r2SCAN run on CaMgPtIn (space group Cmc2₁) finished: unscreened Drude plasma frequency ħω_p = 4.13 eV, minimum principal-axis bare plasma energy ħω_p,min = 2.56 eV, lowest-energy plasmon = 11.19 eV, −ε′/ε″ (633 nm) = 0.70, solar energy absorption of an opaque layer = 38 %, luminous transmittance of a 10 nm thick film = 38 %
r2SCAN run on Pd₇SnAs₂Te₂ (space group I4/mmm) finished: unscreened Drude plasma frequency ħω_p = 4.60 eV, minimum principal-axis bare plasma energy ħω_p,min = 1.31 eV, lowest-energy plasmon = 15.27 eV, −ε′/ε″ (633 nm) = 0.58, solar energy absorption of an opaque layer = 32 %, luminous transmittance of a 10 nm thick film = 23 %
r2SCAN run on CoNi₇ (space group P6̄m2) finished: unscreened Drude plasma frequency ħω_p = 6.39 eV, −ε′/ε″ (633 nm) = 0.70, solar energy absorption of an opaque layer = 27 %, luminous transmittance of a 10 nm thick film = 18 %, width of the hyperbolic region = 0.00 eV, mean ε2 over 800–2500 nm (interband only, no Drude term) = 36
r2SCAN run on Y₃Mg₂Au₃Zn (space group Amm2) finished: unscreened Drude plasma frequency ħω_p = 3.90 eV, minimum principal-axis bare plasma energy ħω_p,min = 3.11 eV, lowest-energy plasmon = 12.23 eV, −ε′/ε″ (633 nm) = 0.20, solar energy absorption of an opaque layer = 37 %, luminous transmittance of a 10 nm thick film = 25 %
r2SCAN run on Ti₃PdN (space group Imma) finished: unscreened Drude plasma frequency ħω_p = 2.42 eV, minimum principal-axis bare plasma energy ħω_p,min = 1.94 eV, lowest-energy plasmon = 13.53 eV, solar energy absorption of an opaque layer = 46 %, luminous transmittance of a 10 nm thick film = 25 %, width of the hyperbolic region = 0.00 eV
r2SCAN run on Pd4Te3Se2 (space group C2/m) finished: unscreened Drude plasma frequency ħω_p = 3.84 eV, minimum principal-axis bare plasma energy ħω_p,min = 2.64 eV, lowest-energy plasmon = 18.23 eV, −ε′/ε″ (633 nm) = 0.92, solar energy absorption of an opaque layer = 28 %, luminous transmittance of a 10 nm thick film = 27 %
r2SCAN run on Sr₃Ag₂Ge₃ (space group Cmcm) finished: unscreened Drude plasma frequency ħω_p = 2.69 eV, minimum principal-axis bare plasma energy ħω_p,min = 1.56 eV, lowest-energy plasmon = 12.16 eV, solar energy absorption of an opaque layer = 56 %, luminous transmittance of a 10 nm thick film = 28 %, width of the hyperbolic region = 0.00 eV
r2SCAN run on Sc₃IrC₄ (space group Immm) finished: unscreened Drude plasma frequency ħω_p = 3.70 eV, minimum principal-axis bare plasma energy ħω_p,min = 1.61 eV, lowest-energy plasmon = 14.19 eV, solar energy absorption of an opaque layer = 57 %, luminous transmittance of a 10 nm thick film = 32 %, width of the hyperbolic region = 0.51 eV